Calculated properties

GaSnF5 (space group C2/c)
functional: r2SCAN meta-GGA
minimum gallium–fluorine bond distance d_min: 1.86 Å
minimum tin–fluorine bond distance d_min: 2.14 Å

V4Rh5In (space group P4/mmm)
functional: r2SCAN meta-GGA
avg. Bader charge (V): 1.13 e
avg. Bader charge (Rh): -1.00 e
avg. Bader charge (In): 0.48 e

CsKLi4AsP (space group Pmm2)
functional: DFT (PBEsol)
lowest zone-centre optic mode frequency (negative when imaginary): 49.86 cm^-1

C18H14HgN4S2 (space group P-1)
functional: r²SCAN+rVV10
ΔEf: 0.05 eV per atom

amorphous H20N12Si68 (2.154 g/cm3)
functional: r²SCAN+rVV10
remark: a learned potential made the glass
isotropic pressure: 0.3 GPa

AgGa2Br8 (space group C2/m)
functional: r²SCAN+rVV10 shifted to the HSE06 gap
calculated onset energy in excess of the band gap Eg: 0.01 eV
direct absorption edge (α = 10 μm⁻¹): 1.21 eV
coefficient of direct absorption for 589 nm light: 20 per μm
theoretical maximum power conversion efficiency of a 0.5 μm thick solar cell from direct absorption: 31.2 %

CaLa (space group P-6m2)
functional: rSCAN
density of states within about 0.2 eV of the Fermi energy: 1.474 states/eV per atom
avg. Fermi velocity vF: 2.583 10⁵ m/s

film of largely disordered Ni3Hf on a-HfO2, interfacial oxygen 7 nm⁻²
functional: r²SCAN with HSE06 band edges
remark: a learned potential made the glass; doubtful
hole injection barrier: 3.725 eV